DFT results

When FeLaC (space group Fmmm) is calculated with r2SCAN+rVV10, the (ρλ)_max (worst transport axis) is 84.0 ×10⁻¹⁶ Ω m².
We ran r²SCAN on benitoite-type CaKP₃O₉ and found that its elastic tensor component C11 is 76.4 GPa, its elastic tensor component C12 is 27.4 GPa, its elastic tensor component C13 is 35.8 GPa, its elastic tensor component C33 is 77.1 GPa and its elastic tensor component C44 is 22.0 GPa.
When the Se_P defect in RhSbP (space group P2₁/c) (in the growth that favours it most) is calculated with r2SCAN with HSE06 band edges (remark: further charges may be stable), the ΔHf (EF = E_VBM + Eg/2) is 0.45 eV.
We ran r2SCAN + spin-orbit coupling on Pt₆CoW (space group C2/m) and found that its m_orb(W) for M ∥ b is -0.005 μ_B.